Formula; Space group; Theory; Remark; Result
Ac2 Bi4 Sb2 Sc3 Th1; C2/m, No. 12; DFT-r2SCAN; -; total magnetic moment per formula unit 0.00 μB
Ti9Au2C6Cl4; P-31m; DFT-r2SCAN; -; net magnetic moment 0.00 μB per formula unit
CsFeGe3O8; C2; DFT-r2SCAN; -; magnetic moment per formula unit 0.00 μB
BaCuSi; P213; DFT-r2SCAN; -; net magnetic moment 0.00 μB per formula unit
K2CoPdF6; P-1; r²SCAN+U; the magnetic order is undecided; magnetic moment per formula unit 0.00 μB
Au1 Mn2 Ti3; P4/mmm, No. 123; DFT-r2SCAN; -; magnetic moment 0.00 μB per formula unit
N1 Sr1; C2/m, No. 12; rev-vdW-DF2; -; total spin moment 0.23 μB/formula unit
Cl10 Lu6 Pt1; P-1, No. 2; r²SCAN+rVV10; -; magnetic moment per formula unit 0.00 μB
AlSeCl; Pca21; r²SCAN+rVV10; -; M_tot per f.u. 0.00 μ_B
Al2 Fe1 O4; I41/amd, No. 141; r²SCAN+U; -; magnetic moment 0.00 μB per formula unit
As1 Sb1 Th1; I4/mmm, No. 139; DFT-r2SCAN; -; magnetic moment 0.00 μB/formula unit
CrPtF6; P-1; DFT-r2SCAN; another spin order may be lower; total magnetic moment 2.0 μB per formula unit
NaSr2Ge3O8(OH); P-1; DFT-r2SCAN; -; net magnetic moment 0.00 μB per formula unit
GdMgNi4; F-43m; DFT-r2SCAN; -; magnetic moment 6.35 μB per formula unit
Co2 Cu4 Ge1 O10 Si1; Cm, No. 8; MS-PBEl; another spin order may be lower; total magnetic moment 8.86 μB/formula unit
H2 O1 Pu2 S1; P-4m2, No. 115; DFT-r2SCAN; another spin order may be lower; total magnetic moment 10.00 μB per formula unit